DFT results

Task: estimate the r2SCAN result for orthorhombic SrPF in Cmcm.
Answer: unit cell volume 230.0 Å³ and number of atoms in the cell 12

Task: estimate the r2SCAN+rVV10 result for Ba2Ru3ZnP4 in P4/nmm.
Answer: unit cell volume 399.8 Å³ and number of atoms in the cell 20

Q: What does HSE06 give for cubic Zr4BN3 in Pm-3m?
A: The unit cell volume (Z = 1) is 99.53 Å³ and the volume per atom is 12.44 Å³.

Q: What does rev-vdW-DF2 give for rhombohedral Sn3C3Pb2 in R3m?
A: The conventional cell volume (hexagonal axes) is 536.2 Å³ and the number of formula units Z is 3.

Task: estimate the PBE result for monoclinic Al2TaNbO8 in P2.
Answer: unit cell volume 123.8 Å³, number of atoms in the cell 12 and volume per atom 10.32 Å³

Q: What does MACE-MPA-0 (machine-learned potential) give for antiperovskite Co3ZnN?
A: The cell volume is 51.95 Å³ and the number of atoms in the cell is 5.

Q: What does r2SCAN give for monoclinic Lu2Sn4O7 in P2_1?
A: The unit cell volume is 446.4 Å³ and the number of atoms in the cell is 26.

Q: What does PET-MAD-S 1.6 (machine-learned potential) give for rhombohedral TiVCN in R3m?
A: The conventional cell volume (hexagonal axes) is 111.6 Å³, the number of formula units Z is 3 and the volume per atom is 9.300 Å³.

Q: What does PBE give for tetragonal chromium diselenide (CrSe2) in I-42d?
A: The volume of the conventional unit cell is 332.2 Å³, the number of formula units Z is 4 and the volume per atom is 27.68 Å³.

Q: What does PBEsol give for SrPbTi6O14 in Pm?
A: The unit cell volume (22 atoms) is 265.9 Å³.

Task: estimate the r2SCAN+SOC result for CaC6 in R-3m.
Answer: volume of the conventional unit cell (hexagonal axes) 217.1 Å³ and number of formula units Z 3

Task: estimate the r2SCAN result for K3InF6 in I4/m.
Answer: unit cell volume 354.7 Å³ and number of formula units Z 2

Task: estimate the SevenNet-0+D3(BJ) (machine-learned potential) result for monoclinic BaBeSiO4 in Cm.
Answer: cell volume V 193.1 Å³, number of atoms in the cell 14 and volume per atom 13.79 Å³

Q: What does r2SCAN give for tetragonal Hf2Al in I4/mcm?
A: The cell volume is 242.7 Å³, the number of formula units Z is 4 and the volume per atom is 20.23 Å³.

Task: estimate the rev-vdW-DF2 result for orthorhombic BiInSe3 in Ama2.
Answer: unit cell volume 623.0 Å³ and number of atoms in the cell 20

Task: estimate the r2SCAN result for hexagonal DyFe4Be in P6/mmm.
Answer: unit cell volume 166.7 Å³ and number of atoms in the cell 12